Computed values

## BaZrSb2 [R-3m], 121Sb Mössbauer spectrum
r²SCAN+rVV10 results
isomer shift against InSb (Sb): 0.94 mm/s
quadrupole coupling (Sb): 1.20 mm/s
field gradient Vzz (Sb): -2.73 ×10²¹ V/m²
field gradient's asymmetry (Sb): 0.00

## Cd1 Sb1 Tl1 [Pnma], Sb-121 Mossbauer data
r²SCAN+rVV10 results
isomer shift against InSb (Sb): -0.34 mm/s
quadrupole coupling (Sb): 0.91 mm/s